Calculated properties

Fe2YB2 (I4/mmm, No. 139), compare: mixture / DFT (PBEsol) / PBEsol band gap 0.00 eV